Calculated properties

When K3CoO2(O2) (space group Pmma) is calculated with r²SCAN+U, the total magnetic moment is 4.0 μB per formula unit.

We ran r2SCAN on cubic TiTc$_2$Al (space group Fm-3m) and found that its total magnetic moment is 0.00 μB per formula unit.

When cubic Au$_2$TiAl (space group Fm-3m) is calculated with r²SCAN+rVV10, the total magnetic moment is 0.00 μB per formula unit.

When trigonal Cd$_3$PCl$_3$ (space group P-3m1) is calculated with r²SCAN+rVV10, the total magnetic moment is 0.00 μB per formula unit.

We ran r²SCAN+rVV10 on tetragonal K$_8$Ag$_4$InAl$_3$As$_8$ (space group P-42m) and found that its total magnetic moment is 0.00 μB per formula unit.

When monoclinic Al$_2$(CN$_2$)$_3$ (space group C2/m) is calculated with r²SCAN+rVV10, the total magnetic moment is 0.00 μB per formula unit.

We ran r²SCAN+rVV10 on trigonal SrTiTeO$_6$ (space group P312) and found that its total magnetic moment is 0.00 μB per formula unit.

When monoclinic lithium nickel oxide (LiNiO$_2$) (space group P2$_1$/c) is calculated with r²SCAN+U, the total magnetic moment is 0.00 μB per formula unit.